Simulation summary

| Formula | Space group | Case | Method | E_vac − E_CBM [eV] |
|---|---|---|---|---|
| MgZnSn2As4 | I-4 | (110) surface, ending in ZnSnAs2 over As, from the bulk band edges | r²SCAN+rVV10 | 4.69 |